Calculated properties

| Formula | Space group | Theory | Result |
|---|---|---|---|
| Ga₅AgLa | P4/mmm | r2SCAN | average QTAIM atomic volume of La 21.3 Å^3; average QTAIM atomic volume of Ag 20.0 Å^3; average QTAIM atomic volume of Ga 20.8 Å^3 |
| Mg₁₄CuCaO₁₆ | Pmmm | r2SCAN+U | average QTAIM atomic volume of Ca 9.7 Å^3; average QTAIM atomic volume of Cu 8.7 Å^3; average QTAIM atomic volume of Mg 4.6 Å^3; average QTAIM atomic volume of O 14.1 Å^3 |
| C₁₂H₈AgF₃N₂O₄S | P-1 | r2SCAN+rVV10 | average QTAIM atomic volume of Ag 20.6 Å^3; average QTAIM atomic volume of C 9.3 Å^3; average QTAIM atomic volume of O 17.3 Å^3; average QTAIM atomic volume of N 13.0 Å^3; average QTAIM atomic volume of H 5.9 Å^3; average QTAIM atomic volume of S 4.8 Å^3 |
| Sn₂Sc₄CN | P-3m1 | r2SCAN | average QTAIM atomic volume of Sc 10.8 Å^3; average QTAIM atomic volume of Sn 31.9 Å^3; average QTAIM atomic volume of C 17.7 Å^3; average QTAIM atomic volume of N 15.7 Å^3 |
| Am₂ZnBaS₅ | I4/mcm | r2SCAN | average QTAIM atomic volume of Ba 25.7 Å^3; average QTAIM atomic volume of Zn 12.3 Å^3; average QTAIM atomic volume of Am 19.5 Å^3; average QTAIM atomic volume of S 26.0 Å^3 |
| La3Au2Sn4 | C2/m | r2SCAN | average QTAIM atomic volume of La 24.4 Å^3; average QTAIM atomic volume of Au 29.3 Å^3; average QTAIM atomic volume of Sn 30.5 Å^3 |
| Sr3Sn2O7 | Cmcm | r2SCAN | average QTAIM atomic volume of Sr 16.8 Å^3; average QTAIM atomic volume of Sn 9.4 Å^3; average QTAIM atomic volume of O 14.4 Å^3 |
| AgPd₄V | Pmmm | r2SCAN | average QTAIM atomic volume of V 10.4 Å^3; average QTAIM atomic volume of Pd 16.1 Å^3; average QTAIM atomic volume of Ag 15.3 Å^3 |
| Mg2In4Bi3 | P-1 | r2SCAN+rVV10 | average QTAIM atomic volume of Mg 8.3 Å^3; average QTAIM atomic volume of In 29.6 Å^3; average QTAIM atomic volume of Bi 38.4 Å^3 |
| Ni₁₀MgLa | Pmmm | r2SCAN | average QTAIM atomic volume of La 19.0 Å^3; average QTAIM atomic volume of Mg 6.0 Å^3; average QTAIM atomic volume of Ni 13.4 Å^3 |
| InCa₄Ge | C2/c | r2SCAN | average QTAIM atomic volume of Ca 18.2 Å^3; average QTAIM atomic volume of In 74.2 Å^3; average QTAIM atomic volume of Ge 40.9 Å^3 |
| Ti8Ni3Ag | P4/mmm | r2SCAN | average QTAIM atomic volume of Ti 13.1 Å^3; average QTAIM atomic volume of Ni 17.7 Å^3; average QTAIM atomic volume of Ag 22.1 Å^3 |
| NpCaSr₂O₆ | P2₁/c | r2SCAN+U | average QTAIM atomic volume of Sr 17.0 Å^3; average QTAIM atomic volume of Ca 11.5 Å^3; average QTAIM atomic volume of Np 13.7 Å^3; average QTAIM atomic volume of O 15.2 Å^3 |
| ZrInTe | P4/nmm | r2SCAN | average QTAIM atomic volume of In 24.6 Å^3; average QTAIM atomic volume of Zr 16.4 Å^3; average QTAIM atomic volume of Te 31.9 Å^3 |
| Al₃CuTi₆ | P2₁/m | r2SCAN | average QTAIM atomic volume of Ti 13.7 Å^3; average QTAIM atomic volume of Cu 18.1 Å^3; average QTAIM atomic volume of Al 19.9 Å^3 |
| PdYGe₃ | Cmmm | r2SCAN | average QTAIM atomic volume of Y 16.3 Å^3; average QTAIM atomic volume of Pd 20.3 Å^3; average QTAIM atomic volume of Ge 20.4 Å^3 |
| Rh₆FeB₃ | Cm | r2SCAN | average QTAIM atomic volume of Fe 9.6 Å^3; average QTAIM atomic volume of Rh 14.1 Å^3; average QTAIM atomic volume of B 6.7 Å^3 |
| C2H7ClN4S | P21/c | r2SCAN+rVV10 | average QTAIM atomic volume of C 5.6 Å^3; average QTAIM atomic volume of H 2.9 Å^3; average QTAIM atomic volume of N 15.2 Å^3; average QTAIM atomic volume of S 29.4 Å^3; average QTAIM atomic volume of Cl 33.2 Å^3 |
| Ru₃Ba₄O₁₀ | Cmce | r2SCAN | average QTAIM atomic volume of Ba 22.8 Å^3; average QTAIM atomic volume of Ru 10.4 Å^3; average QTAIM atomic volume of O 12.9 Å^3 |
| C₁₆H₁₄N₄O₅ | P-1 | r2SCAN+rVV10 | average QTAIM atomic volume of C 9.6 Å^3; average QTAIM atomic volume of H 4.6 Å^3; average QTAIM atomic volume of O 17.0 Å^3; average QTAIM atomic volume of N 13.3 Å^3 |
| SnCrRh₂ | P4/mmm | r2SCAN | average QTAIM atomic volume of Rh 17.5 Å^3; average QTAIM atomic volume of Cr 10.8 Å^3; average QTAIM atomic volume of Sn 15.5 Å^3 |
| YMnF7 | P21/c | r2SCAN+U | average QTAIM atomic volume of Y 11.8 Å^3; average QTAIM atomic volume of Mn 6.1 Å^3; average QTAIM atomic volume of F 13.8 Å^3 |
| RbCaGaF6 | Imma | r2SCAN | average QTAIM atomic volume of Rb 26.9 Å^3; average QTAIM atomic volume of Ca 12.0 Å^3; average QTAIM atomic volume of Ga 6.4 Å^3; average QTAIM atomic volume of F 15.5 Å^3 |
| LaCl₂F | C2/c | r2SCAN | average QTAIM atomic volume of La 19.4 Å^3; average QTAIM atomic volume of Cl 29.9 Å^3; average QTAIM atomic volume of F 16.1 Å^3 |
| BiCa₂ | I4/mmm | r2SCAN+rVV10 | average QTAIM atomic volume of Ca 17.1 Å^3; average QTAIM atomic volume of Bi 58.0 Å^3 |
| InPt₂Zr₂ | P4₂/mnm | r2SCAN | average QTAIM atomic volume of Zr 13.7 Å^3; average QTAIM atomic volume of Pt 23.9 Å^3; average QTAIM atomic volume of In 22.0 Å^3 |
| AlZn₃Ag₃ | P6₃/m | r2SCAN | average QTAIM atomic volume of Ag 18.4 Å^3; average QTAIM atomic volume of Zn 13.9 Å^3; average QTAIM atomic volume of Al 11.5 Å^3 |
| CaRb₃Ge₂Cl₉ | P-3m1 | r2SCAN+rVV10 | average QTAIM atomic volume of Rb 30.7 Å^3; average QTAIM atomic volume of Ca 12.4 Å^3; average QTAIM atomic volume of Ge 15.2 Å^3; average QTAIM atomic volume of Cl 33.3 Å^3 |
| potassium tetrafluoroargentate(III) | I4/mcm | r2SCAN | average QTAIM atomic volume of K 18.5 Å^3; average QTAIM atomic volume of Ag 15.0 Å^3; average QTAIM atomic volume of F 15.9 Å^3 |
| Pb(SH)2 | Pm | r2SCAN | average QTAIM atomic volume of Pb 27.1 Å^3; average QTAIM atomic volume of H 7.0 Å^3; average QTAIM atomic volume of S 31.0 Å^3 |
| Ta2Nb6W | P-1 | r2SCAN | average QTAIM atomic volume of Ta 18.8 Å^3; average QTAIM atomic volume of Nb 16.9 Å^3; average QTAIM atomic volume of W 20.4 Å^3 |
| La4Pt3Sn | Pmm2 | r2SCAN | average QTAIM atomic volume of La 23.0 Å^3; average QTAIM atomic volume of Pt 30.5 Å^3; average QTAIM atomic volume of Sn 32.6 Å^3 |